Simulation summary

Compound	Space group	System	Functional	Remark	Result
Ca5Mg19Si12	P-62m, #189	-	r²SCAN	-	worst-axis ρ0λ 321 ×10⁻¹⁶ Ω m²
SrMg2Pd2	I4/mmm, #139	-	r²SCAN	-	Im ε_inter at ħω = 0.5 eV 45; Im ε_inter at ħω = 0.75 eV 29; Im ε_inter at ħω = 1 eV 32; Im ε_inter at ħω = 1.25 eV 23; Im ε_inter at ħω = 1.5 eV 19; Im ε_inter at ħω = 2 eV 10
Ge4S5O3	P1, #1	-	SevenNet-0 (machine-learned potential)	-	polycrystalline shear wave velocity 2.166 km/s; Debye temperature (elastic) 256.1 K
ZnCrAsO6	P42nm, #102	-	r²SCAN+U	-	Pugh's ductility index (B/G) 2.27; longitudinal wave velocity 7.75 km/s; shear sound velocity 4.08 km/s; Debye-averaged speed of sound 4.56 km/s; Debye temperature TD 640 K; κ_min 2.0 W/(m K)
(121) NiPt4 surface	I4/m, #87	NiPt4 termination above NiPt4	r²SCAN	-	outward shift δz of outer Pt atoms with respect to mid-slab 0.00 Å; outward shift δz of outer Ni atoms with respect to mid-slab -0.04 Å
La2IrAu	P21/m, #11	-	r²SCAN	-	g(EF) 0.69 per eV per atom
CBr3F3Ge	C2/m	at 3 GPa	HSE06+BSE	-	lowest direct exciton binding energy 1.440 eV; first bright exciton energy EX 3.562 eV; refractive index at 589 nm including excitonic effects 1.905
Ba3SnP3	P21/c, #14	Ge substituting for P (Ge_P), lattice site 4e (0.34, 0.03, 0.08), growth environment where the defect forms most readily	r²SCAN+rVV10 with HSE06 band edges	further charges may be stable	defect formation energy at the valence band maximum (q = -1) 1.59 eV
SrMgRuGa2	P4/mmm, #123	-	r²SCAN	-	CIE 1976 lightness 69; CIE a* 2; b* -3; chroma C* 4
Rb5Ce2F12	C2/m, #12	-	r²SCAN+U	-	formation energy per atom -3.57 eV/atom
ScZrAl2	P4/mmm	-	r²SCAN	-	Im ε_inter at ħω = 3 eV 14; Im ε_inter at ħω = 5 eV 9.7
MoSeTe on WSTe	-	-	r²SCAN+rVV10 with HSE06 band edges	this method failed a lab check: barrier for holes	valence band offset (WSTe relative to MoSeTe) 0.362 eV
C6H5F4NO3S	P21/c, #14	-	r²SCAN+rVV10	-	avg. Bader charge (C) 0.47 e; avg. Bader charge (H) 0.17 e; avg. Bader charge (O) -1.40 e; avg. Bader charge (N) -0.69 e; avg. Bader charge (S) 3.50 e; avg. Bader charge (F) -0.58 e
Pb4GdSb3O13	R3m, #160	-	r²SCAN	-	E above hull 0.0 meV atom⁻¹; atomisation energy per atom 4.63 eV/atom; crystal density 8.35 g/cm3; E_form (SOC) -1.719 eV/atom
a-ITZO (In:Zn:Sn = 78:13:9)	-	-	r²SCAN+rVV10	a learned potential made the glass	cv (harmonic, 100 K) 0.169 kJ/(kg K); cv (harmonic, 150 K) 0.245 kJ/(kg K); cv (harmonic, 200 K) 0.302 kJ/(kg K); cv (harmonic, 250 K) 0.343 kJ/(kg K); cv (harmonic, 300 K) 0.372 kJ/(kg K); cv (harmonic, 400 K) 0.407 kJ/(kg K)
PrNbO4(010)/ZnO(11-20) interface	-	-	r²SCAN+rVV10 with HSE06 band edges	4f levels left out	valence band offset (PrNbO4 relative to ZnO) -0.751 eV; conduction band offset (PrNbO4 relative to ZnO) 1.97 eV
SrNiCu3	Cmcm, #63	-	r²SCAN	-	formation energy per atom 0.04 eV/atom
SrCaAu2In4	Amm2, #38	-	r²SCAN	-	second-order elastic constant C11 86.5 GPa; second-order elastic constant C12 54.0 GPa; second-order elastic constant C13 29.2 GPa; second-order elastic constant C22 107 GPa; second-order elastic constant C23 38.5 GPa; second-order elastic constant C33 96.9 GPa
Zr3SnO8	P-43m, #215	-	r²SCAN	-	most intense Raman peak 151 1/cm; integrated intensity of the strongest Raman line as a percentage of the total 59; scattering efficiency of the strongest Raman line 770 ×10⁻⁹ per cm per sr; summed Raman efficiency ΣS_i (all peaks) 1300 ×10⁻⁹ per cm per sr; average electronic dielectric constant 5.00
Ba8Au2Zn	P1	-	r²SCAN	-	magnetization 0.007 T; spin polarization of the density of states at the Fermi level -4 %
CrSi2(10-10)/t-ZrO2(100) interface	-	-	r²SCAN+rVV10	-	smallest cross-interface atomic separation 1.98 Å
Y2Pt8P	Amm2, #38	-	r²SCAN	-	ħω_p 3.65 eV; rms electron group velocity at EF 4.92 ×10⁵ m/s; electrical resistivity times electron MFP 19.3 ×10⁻¹⁶ Ω m²; ωp,min 3.26 eV; largest principal plasma frequency 4.12 eV; product of bulk resistivity and mean free path (ρ0λ) along the optimal axis 14.6 ×10⁻¹⁶ Ω m²
Zr3RhIrAuZn3	P-6, #174	-	r²SCAN	-	C_abs/V of a small sphere in water (400–700 nm) 14 μm²/μm³; C_abs/V of a small sphere in water (700–1350 nm) 5.9 μm²/μm³
Mn3Fe2Pt	P3m1	-	PBEsol	not the ground state; doubtful	net magnetic moment μ 0.42 μ_B/atom
CaPd(BO3)2	R-3, #148	-	r²SCAN	-	shear modulus μ 60.9 GPa; E 159 GPa; lateral contraction ratio ν 0.30; crystal density 4.16 g/cm3; hydrostatic bulk modulus 126 GPa; A^U 1.5
Na2YbCdSb2	Pmc21, #26	-	r²SCAN+rVV10	-	B0 36 GPa
C12H6O4S2	P21/c, #14	-	r²SCAN+rVV10	-	electron m* at 2° relative to the c axis 0.82 m_0; electron effective mass me* along the b direction 1.4 m_0; electron effective mass at 2° from the normal to the bc plane 29 m_0
Sr2ZrO4	Pbam, #55	-	r²SCAN	-	vibrational Helmholtz free energy at 50 K 54 meV atom⁻¹; vibrational Helmholtz free energy at 100 K 53 meV atom⁻¹; vibrational Helmholtz free energy at 200 K 42 meV atom⁻¹; vibrational Helmholtz free energy at 298 K 23 meV atom⁻¹; vibrational Helmholtz free energy at 600 K -74 meV atom⁻¹; vibrational Helmholtz free energy at 1000 K -260 meV atom⁻¹
Mn2CrO4	C2/c, #15	-	r²SCAN+U	-	vibrational Helmholtz free energy at 50 K 69 meV atom⁻¹; vibrational Helmholtz free energy at 100 K 68 meV atom⁻¹; vibrational Helmholtz free energy at 200 K 61 meV atom⁻¹; vibrational Helmholtz free energy at 298 K 48 meV atom⁻¹; vibrational Helmholtz free energy at 600 K -31 meV atom⁻¹; vibrational Helmholtz free energy at 1000 K -189 meV atom⁻¹
NpOSe	P4/nmm	+0.8% uniaxial strain along [100]	PBEsol+SOC	-	highest spin magnetic moment among all atomic sites 2.802 Bohr magnetons; largest orbital moment magnitude on any atom 2.419 Bohr magnetons
amorphous Fe81B14Co5	-	-	r²SCAN	a learned potential made the glass	volumetric mass density 7.47 g/cm3
LaFeSnN	P4/nmm, #129	ferromagnetic configuration	PBEsol	-	DOS within ~0.4 eV of EF 0.463 states/eV per atom; spin polarization around the Fermi energy -22.56 %; highest spin magnetic moment among all atomic sites 2.162 Bohr magnetons